DFT results

Y3Fe6Al2 [Im-3m]
functional: r2SCAN
magnitude of the Al quadrupole coupling constant: 4.73 MHz
frequency of the uppermost Al NQR line: 1.42 MHz

NaCeF4 [I41/amd]
functional: r2SCAN+U
separation of the two highest valence bands in the VBM spin channel: 0.00 eV

triclinic RbSbS<sub>2</sub> [P-1], Sn-on-Sb substitution (SnSb), atomic position 2i: 0.28, 0.99, 0.59
functional: r2SCAN+rVV10 with HSE06 band edges
(0/-) defect level above the top of the valence band: 1.25 eV
(0/-) defect level below the bottom of the conduction band: 1.44 eV

tetragonal ordered Hf<sub>0.5</sub>Ti<sub>0.5</sub>O<sub>2</sub> [I4<sub>1</sub>/a], Nb-on-Ti substitution (NbTi)
functional: HSE06
(+/0) defect level above the top of the valence band: 3.89 eV
(+/0) defect level below the bottom of the conduction band: 1.07 eV

rhombohedral CaSnSe<sub>3</sub> [R-3], T = 300 K
functional: r2SCAN+rVV10
Λ<sub>median</sub> of heat-carrying phonons: 31 nm
median phonon group velocity (heat-carrying modes): 1.9 km/s
median τ<sub>ph</sub> (heat carriers): 14 ps

tetragonal K<sub>3</sub>PaS<sub>8</sub> [I-42m]
functional: r2SCAN+rVV10
valence-band separation E<sub>v1</sub> − E<sub>v2</sub>: 0.31 eV

trigonal AlHfNbO<sub>6</sub> [P-31c]
functional: PBEsol
min. optical phonon freq. at Γ (imag. as negative): -38.52 1/cm
mean electronic dielectric constant ε<sub>∞</sub>: 5.244
long-wavelength index of refraction (isotropic average): 2.290
birefringence (n<sub>e</sub> − n<sub>o</sub>): -0.344

rhombohedral MgNiO<sub>3</sub> [R-3], T = 300 K
functional: r2SCAN+U
Λ<sub>median</sub> of heat-carrying phonons: 67 nm
median phonon group velocity (heat-carrying modes): 4.4 km/s
median τ<sub>ph</sub> (heat carriers): 12 ps

tetragonal Ti<sub>2</sub>MoGa [P4/mmm]
functional: r2SCAN
EFG V<sub>zz</sub> (Ti): 0.01 ×10²¹ V/m²
EFG V<sub>zz</sub> (Mo): 7.98 ×10²¹ V/m²
asymmetry parameter of the electric field gradient at Mo: 0.00
magnitude of the Mo quadrupole coupling constant: 4.25 MHz
frequency of the uppermost Mo NQR line: 1.27 MHz
EFG V<sub>zz</sub> (Ga): -5.11 ×10²¹ V/m²

orthorhombic ZnGaAl<sub>14</sub> [Amm2]
functional: r2SCAN
unscreened Drude plasma energy: 9.74 eV
minimum unscreened plasma energy over polarizations: 9.40 eV
lowest plasmon excitation energy: 15.70 eV
negative of the ratio of the real to the imaginary part of the permittivity at 633 nm: 2.7
solar absorptance α<sub>s</sub> (opaque): 8 %
daylight transmission at 10 nm thickness: 7 %

trigonal Nb<sub>3</sub>MoAl<sub>2</sub>C<sub>2</sub> [P3m1]
functional: PBEsol
min. optical phonon freq. at Γ (imag. as negative): 84.04 1/cm
phonon resistivity ρ<sub>ph</sub> perpendicular to c at room temperature: 13.26 micro-ohm cm
electron-phonon coupling constant λ: 0.330
electron mean free path at room temperature: 8.283 nm

rhombohedral BaCe(CO<sub>3</sub>)<sub>2</sub>F [R-3m]
functional: r2SCAN+U
separation of the two highest valence bands in the VBM spin channel: 0.00 eV
absolute energy difference between the majority- and minority-spin VBMs: 1.83 eV

rhombohedral MgSi(BO<sub>3</sub>)<sub>2</sub> [R-3]
functional: DD-r2SCANH
calculated E<sub>g</sub>: 10.01 eV

orthorhombic HfTaC<sub>2</sub> [Pmmn]
functional: TM
remark: doubtful: it includes the strain energy of another functional's geometry
formation enthalpy: -0.93 eV atom⁻¹

cubic K<sub>2</sub>NiPbN<sub>6</sub>O<sub>12</sub> [Fm-3]
functional: r2SCAN
cell parameter a: 10.53 Å
observed: a = 10.58 Å (cubic)

orthorhombic CuCoTiS<sub>4</sub> [Imma]
functional: r2SCAN
elastic constant C<sub>44</sub>: 48.9 GPa
elastic constant C<sub>55</sub>: 40.0 GPa
elastic constant C<sub>66</sub>: 39.4 GPa